First-principles data

When GdAu2 (Cmcm) is calculated with DFT (r2SCAN), the total magnetic moment is 7.37 μB per formula unit.

We ran r2SCAN+rVV10 on GaB4N4 (P-6m2) and found that its total magnetic moment is 0.00 μB per formula unit.

When Mn2NiGa3 (P4/mmm) is calculated with BLYP (remark: another spin order may be lower), the total magnetic moment is 4.51 μB per formula unit.

When PbNi2Cl6 (P-31m) is calculated with hybrid DFT (HSE06) (remark: another spin order may be lower), the total magnetic moment is 4.00 μB per formula unit.

When NbMo3Mn8 (P3m1) is calculated with DFT (r2SCAN), the total magnetic moment is 0.00 μB per formula unit.

When Mg15HgW8O40 (Cm) is calculated with r2SCANh, the total magnetic moment is 0.00 μB per formula unit.

We ran rSCAN on CrMoN2 (P-6m2) (remark: not the ground state) and found that its total magnetic moment is 1.53 μB per formula unit.

When ZnGeClF3 (P213) is calculated with hybrid DFT (HSE06), the total magnetic moment is 0.00 μB per formula unit.